Calculations on LuNi4Sn in F-43m with r2SCAN meta-GGA yield an absorption of a small sphere in water (400 to 700 nm) of 14 μm²/μm³ and an absorption of a small sphere in water (700 to 1350 nm) of 6.4 μm²/μm³.
With r2SCAN meta-GGA, we obtain for Au4GaGe in P2/m (remark: metallic, and in good metals electrons carry most of the heat) a bulk over shear modulus of 5.60, a longitudinal sound speed of 2.93 km/s, a transverse sound speed of 1.11 km/s, a mean sound speed of 1.26 km/s, a Debye temperature of 143 K and a minimum lattice thermal conductivity of 0.42 W/(m K).
Calculations on conduction-band electrons in aragonite-type PrBO3 with r²SCAN with spin–orbit coupling yield a Seebeck coefficient at 600 K (doping 1e+18 per cm³) of -738 μV/K, a Seebeck coefficient at 600 K (doping 1e+19 per cm³) of -539 μV/K, a Seebeck coefficient at 600 K (doping 1e+20 per cm³) of -342 μV/K and a Seebeck coefficient at 600 K (doping 1e+21 per cm³) of -152 μV/K.
With r2SCAN meta-GGA, we obtain for CrCo2Ni5 in Pbam a states at the Fermi level of 1.10 per eV per atom.